Simulation summary

At the PBEsol level, Pd2Se (P63/mmc, No. 194) shows an E_form of -0.2 eV/atom.
According to r²SCAN, AlBa2Ge2 (Ibam, No. 72) has an E_form of -0.6 eV/atom.
At the PET-MAD-S 1.6 (machine-learned potential) level, AlAuLa (Imm2, No. 44) shows an E_form of -0.8 eV/atom.
At the r2SCAN+rVV10 level, GaCd2AgSe2S2 (Pm, No. 6) shows an E_form of -0.6 eV/atom.
According to HSE06, PdOsHf2P2 (P-4m2, No. 115) has an E_form of -0.8 eV/atom.
At the MACE-MPA-0 (machine-learned potential) level, GaIn3Rh3 (R-3m, No. 166) shows an E_form of -0.4 eV/atom.
According to r²SCAN, Ni6Pr3Si2 (Im-3m, No. 229) has an E_form of -0.5 eV/atom.
At the LDA level, NbZrSe4 (P2/m, No. 10) (remark: doubtful: it includes the strain energy of another functional's geometry) shows an E_form of -1.1 eV/atom.